First-principles data

We ran r²SCAN on Mg3PdGa in Pmmn, orthorhombic and found that its volume of the conventional unit cell (10 atoms) is 187.3 Å³.
We ran HSE on Ga3AlSb4 in Amm2 and found that its volume of the unit cell is 464.6 Å³, its number of formula units Z is 2 and its volume per atom is 29.04 Å³.
We ran r²SCAN on BaB2Se6 in Cmce and found that its cell volume V is 924.5 Å³ and its number of atoms in the cell is 36.
We ran SevenNet-0 (machine-learned potential) on YHf2Rh3 in P4/mmm, tetragonal and found that its volume of the conventional unit cell (6 atoms) is 111.7 Å³ and its volume per atom is 18.61 Å³.
When Hg6Te5Se in Pm, monoclinic is calculated with r²SCAN, the unit-cell volume is 415.2 Å³, the number of formula units Z is 1 and the volume per atom is 34.60 Å³.
When RuNb3C2N2 in P3m1, trigonal is calculated with GAM, the unit-cell volume (8 atoms) is 87.61 Å³.
When YLu2F3Br6 in C2/m, monoclinic is calculated with SevenNet-l3i5+D3(BJ) (machine-learned potential), the volume of the conventional unit cell is 658.6 Å³ and the number of formula units Z is 2.
When B2 YMg in Pm-3m is calculated with PET-MAD-S 1.6 (machine-learned potential), the volume of the conventional unit cell is 55.52 Å³, the number of atoms in the cell is 2 and the volume per atom is 27.76 Å³.
When Ti6NiAl in Pm-3, cubic is calculated with r²SCAN, the conventional cell volume is 125.6 Å³ and the number of formula units Z is 1.
We ran r2SCAN+SOC on Mo6IrRh in Pm-3, cubic and found that its unit cell volume (8 atoms) is 122.1 Å³.
When Zn3STeSe in Cc is calculated with Stillinger-Weber (force field), the volume of the conventional unit cell (24 atoms) is 569.6 Å³ and the volume per atom is 23.73 Å³.
We ran r2SCAN+U on ZnMo2O4 in Pnma, orthorhombic and found that its unit cell volume (28 atoms) is 336.3 Å³ and its volume per atom is 12.01 Å³.
We ran PET-OMat-S (machine-learned potential) on GaBNSb in Cm, monoclinic and found that its conventional cell volume is 124.5 Å³ and its number of formula units Z is 2.
When K4BeP2 in R-3m, rhombohedral is calculated with r²SCAN, the conventional cell volume (hexagonal axes, 21 atoms) is 675.6 Å³.
When Pd6BBi2 in Fm-3m, cubic is calculated with HSE, the unit-cell volume is 593.8 Å³ and the number of atoms in the cell is 36.
When rocksalt calcium sulfide is calculated with r²SCAN, the volume of the conventional unit cell (Z = 4) is 185.7 Å³.